| formula | space group | case | theory | remark | result |
|---|---|---|---|---|---|
| pyrite-type PdN2 | Pa-3 | Y substituting for Pd, 1 in 8 | DFT-PBEsol | doubtful | substitution energy -3.09 eV |
| La3Mg4Ni4 | Immm | - | DFT-r2SCAN | - | C44 11.7 GPa; C55 13.6 GPa; C66 37.6 GPa |
| La2TiNbGe2 | P-4m2 | - | HISS | - | min. optical phonon freq. at Γ (imag. as negative) 84.07 cm⁻¹ |
| K4P3 | Cmcm | - | HSE06 + SOC | - | intrinsic a-axis conductivity normalised by the relaxation time τ at 300 K 130 ×10¹⁸ per Ω m s; intrinsic a-axis conductivity normalised by the relaxation time τ at 600 K 130 ×10¹⁸ per Ω m s; intrinsic a-axis conductivity normalised by the relaxation time τ at 900 K 130 ×10¹⁸ per Ω m s |
| copper dibromide | C2/m | - | r2SCAN+U+rVV10 | - | first-neighbor distance r(Cu–Br) 2.42 Å |
| lanthanum orthoarsenate | I41/amd | - | DD-RSH-CAM | - | calculated band-gap energy 8.15 eV |
| amorphous As25Ag24Se51 | - | - | r2SCAN with HSE06's shift | a learned potential made the glass | RI at 1550 nm 3.586 |
| barium disulfate | P-1 | - | DFT-r2SCAN | - | electron Fröhlich coupling constant 5.97; ⟨ħω_LO⟩ 29 meV |